compound & space group & system & functional & remark & result \\
\hline
BaPt₂Zn₄ & P4₂/mnm & - & r²SCAN & - & free-carrier plasma energy without interband screening 4.88 eV; smallest principal value of unscreened ħω_p 4.23 eV; lowest volume plasmon energy Ep 11.17 eV; fraction of incident sunlight absorbed by an opaque specimen 41 %; fraction of daylight transmitted by a 10-nm-thick film 23 %; spectral width of the indefinite-permittivity range 0.00 eV \\
Ag₂CdO₄ & I4₁/a & Y_Cd defect, equilibrated with the crystal's decomposition phases & r²SCAN with HSE06 band edges & further charges may be stable & formation energy E_f of the defect with charge +1 for a Fermi level at the top of the valence band -1.96 eV \\
C6H4CuN2O10 & C2/c & - & HSE06 & - & magnitude of the largest Cu magnetic moment within atomic spheres 0.80 Bohr magnetons \\
K₄NpO₁₂Pu₃ & C2/m & - & r²SCAN+U & - & net spin moment 0.00 μB per atom \\
Au₃S₃Sb & R3c & V_Sb defect, at the chemical potential limit most favorable to the defect & r²SCAN with HSE06 band edges & - & formation energy ΔEf with the Fermi level at the center of the bandgap 2.15 eV \\
Ag₄SbSe₅ & I4/m & - & r²SCAN & - & cell volume per atom 21.7 Å3/atom \\
Cl₄Tc & Pbca & calculated at 300 K & r²SCAN+rVV10 & - & median group speed of heat-carrying modes in the direction of best heat conduction 1.4 km/s; median τ of heat-carrying phonons along the κ_max direction 6.4 ps \\
GeN₃P & P2₁ & - & r²SCAN & - & splitting of the top two valence bands 0.00 eV \\
AgTe₂Ti & Cm & - & PBEsol & - & calculated band gap Eg 0.00 eV \\
Cl₃CsV & P6₃/mmc & - & r²SCAN+U+rVV10 & - & √⟨u²⟩ per Cartesian component for Cs at 0 K 0.050 Å; √⟨u²⟩ per Cartesian component for V at 0 K 0.048 Å; √⟨u²⟩ per Cartesian component for Cl at 0 K 0.059 Å \\
Bi₂Ga₂Rb & I4/mmm & - & r²SCAN+rVV10 & - & free-carrier plasma frequency 3.74 eV; RMS Fermi velocity 11.6 ×10⁵ m/s; electrical resistivity times electron MFP 41.1 ×10⁻¹⁶ Ω m²; lowest Drude plasma frequency 0.80 eV; maximum plasma frequency 4.54 eV; resistivity–mean free path product along the best axis 27.9 ×10⁻¹⁶ Ω m² \\
rock-salt IRb & Fm3̄m & n-type conduction & r²SCAN with spin–orbit coupling & - & maximum S²σ/τ at 300 K 2.4 ×10¹⁰ W/(m K² s); maximum S²σ/τ at 600 K 6.6 ×10¹⁰ W/(m K² s); maximum S²σ/τ at 900 K 14 ×10¹⁰ W/(m K² s) \\